Computed values

At the LDA level, NbRuIrCu in Pmmm shows a volume of the conventional unit cell of 54.81 Å³ and a number of atoms in the cell of 4.

According to HSE06, monoclinic ordered YAgSe1.5S0.5 in Cm has a conventional cell volume of 408.9 Å³ and a number of atoms in the cell of 16.

At the HSE06 level, rhombohedral MnMgC2O6 in R-3 shows a unit cell volume (hexagonal axes, 30 atoms) of 295.4 Å³.

At the HSE06 level, tetragonal CuMnTeO6 in P4_2nm shows a unit-cell volume (Z = 2) of 185.4 Å³ and a volume per atom of 10.30 Å³.